Calculated properties

Calculations on wurtzite ZnSe with MACE-MPA-0 (machine-learned potential) yield a unit cell volume (4 atoms) of 95.23 Å³ and a volume per atom of 23.81 Å³.